Calculated properties

B2 ScAg in Pm-3m by DFT (PBEsol) -> direction-averaged CLTE at 300 K 13.29 ppm/K, mode-averaged Grüneisen parameter at T = 300 K 1.748, C$_{p}$ at 300 K 50.36 J/(mol K), S(298.15 K) 83.94 J/(mol K)
AgAl3 in Pm-3m by DFT (PBEsol) -> lowest Γ-point phonon frequency excluding acoustic modes (imaginary reported as negative) 96.94 cm-1, direction-averaged CLTE at 300 K 22.39 ppm/K, mode-averaged Grüneisen parameter at T = 300 K 2.567, C$_{p}$ at 300 K 99.28 J/(mol K), S(298.15 K) 139.32 J/(mol K)
BiPaO$_{4}$ in I4$_{1}$/amd by r²SCAN, harmonic -> upper-to-lower edge frequency ratio of the lowest phonon band gap (r2SCAN, 1 if no gap) 1.02, r2SCAN ZPE 51.8 meV atom⁻¹, DFT (r2SCAN) vibrational entropy at T = 298 K 152.4 J/(mol K)
LaPt$_{2}$Si$_{2}$ in P4/nmm by r²SCAN, harmonic, at constant volume -> C$_{V}$(298 K) from r2SCAN harmonic phonons 115.5 J/(mol K)
Hf$_{2}$TiB$_{6}$ in R$\bar{3}$m by PET-OMAD-S (machine-learned potential) -> direction-averaged CLTE at 300 K 5.989 ppm/K, mode-averaged Grüneisen parameter at T = 300 K 1.442, C$_{p}$ at 300 K 146.25 J/(mol K), S(298.15 K) 118.98 J/(mol K)
hcp rhenium (Re) in P6$_{3}$/mmc, under 8 GPa by DFT (PBEsol) -> lowest Γ-point phonon frequency excluding acoustic modes (imaginary reported as negative) 100.3 cm-1, direction-averaged CLTE at 300 K 4.921 ppm/K, in-plane (⊥ c) coefficient of linear thermal expansion at 300 K 5.314 ppm/K, c-axis coefficient of thermal expansion (CTE) at 300 K 4.135 ppm/K, mode-averaged Grüneisen parameter at T = 300 K 2.269, C$_{p}$ at 300 K 24.68 J/(mol K) [expt.: Re (P63/mmc) at ambient pressure: linear thermal expansion coefficient = 6.25 10⁻⁶/K (along c, 293 to 1200 K), Grüneisen parameter = 2.44; Re (hcp (A3), P63/mmc) at ambient pressure: linear thermal expansion coefficient = 6.7 10⁻⁶/K (in the basal plane, 293 to 773 K); Re (hcp, P63/mmc) at ambient pressure: linear thermal expansion coefficient = 6.7 10⁻⁶/K (293 K); Re (hexagonal, P63/mmc) at ambient pressure: heat capacity = 25.7 J/(mol K) (298 K)]
LiBeSb in P4/nmm by DFT (PBEsol) -> direction-averaged CLTE at 300 K 22.30 ppm/K, in-plane (⊥ c) coefficient of linear thermal expansion at 300 K 15.92 ppm/K, c-axis coefficient of thermal expansion (CTE) at 300 K 35.06 ppm/K, mode-averaged Grüneisen parameter at T = 300 K 1.321, C$_{p}$ at 300 K 67.59 J/(mol K), S(298.15 K) 84.15 J/(mol K)
LiRhIn2 in Fm-3m by PET-OMAD-S (machine-learned potential) -> lowest Γ-point phonon frequency excluding acoustic modes (imaginary reported as negative) 138.9 cm-1, direction-averaged CLTE at 300 K 15.09 ppm/K, mode-averaged Grüneisen parameter at T = 300 K 1.901, C$_{p}$ at 300 K 95.28 J/(mol K), S(298.15 K) 140.16 J/(mol K)
CaZnNF in R-3m, element: Zn by PET-OMAD, harmonic (on a structure that the potential relaxed and DFT didn't) -> first phononic band gap edge ratio from a machine-learned interatomic potential (upper/lower, 1 when there is no gap) 1, zero-point energy from a machine-learned potential 50.3 meV atom⁻¹, S$_{vib}$ (298 K, MLIP) 93.6 J/(mol K), lattice specific heat C$_{v}$ at 298 K (harmonic phonons, ML potential) 85.2 J/(mol K), average vibrational frequency of Zn from a machine-learning potential 164 cm-1, √⟨u²⟩ per Cartesian direction for Zn at T = 298 K (machine-learned force field) 0.086 Å
Cs$_{2}$SrBr$_{2}$Cl$_{2}$ in I4/mmm by r²SCAN+rVV10, harmonic, at constant volume -> C$_{V}$(298 K) from r2SCAN harmonic phonons 170.8 J/(mol K)
PaScOs$_{2}$ in Fm$\bar{3}$m by PBEsol, quasi-harmonic to first order, at constant pressure -> C$_{p}$ at 300 K (PBEsol) 100.0 J/(mol K)
Zr$_{11}$OsSb$_{4}$ in I422 by a learned potential, quasi-harmonic to first order, at constant pressure, on a structure that the potential relaxed and DFT didn't -> constant-pressure heat capacity at 300 K from a machine-learning potential 387 J/(mol K)